First-principles data

ordered In0.5Ga0.5Te (Pbca); DFT-HSE06; theoretical band gap: 1.30 eV
Br3La3N2 (Cmcm); DFT-HSE06; theoretical band gap: 2.13 eV